Sc5Zr3 (Cmmm) | r²SCAN | plasma frequency: 2.39 eV | rms Fermi velocity: 2.03 ×10⁵ m/s | resistivity times mean free path: 18.9 ×10⁻¹⁶ Ω m² | lowest plasma frequency: 1.97 eV | highest plasma frequency: 2.71 eV | resistivity times mean free path along best axis: 14.8 ×10⁻¹⁶ Ω m²
TaNiVS4 (Imma) | r²SCAN | plasma frequency: 1.88 eV | rms Fermi velocity: 2.86 ×10⁵ m/s | resistivity times mean free path: 43.2 ×10⁻¹⁶ Ω m² | lowest plasma frequency: 1.49 eV | highest plasma frequency: 2.37 eV | resistivity times mean free path along best axis: 30.2 ×10⁻¹⁶ Ω m²
CaAu2ZnGa (I-4m2) | r²SCAN | plasma frequency: 6.22 eV | rms Fermi velocity: 8.25 ×10⁵ m/s | resistivity times mean free path: 11.0 ×10⁻¹⁶ Ω m² | lowest plasma frequency: 5.42 eV | highest plasma frequency: 6.58 eV | resistivity times mean free path along best axis: 9.62 ×10⁻¹⁶ Ω m²
Ni2Pt3Zn (P4/mmm) | r²SCAN | plasma frequency: 6.07 eV | rms Fermi velocity: 4.99 ×10⁵ m/s | resistivity times mean free path: 8.65 ×10⁻¹⁶ Ω m² | lowest plasma frequency: 5.36 eV | highest plasma frequency: 6.39 eV | resistivity times mean free path along best axis: 7.39 ×10⁻¹⁶ Ω m²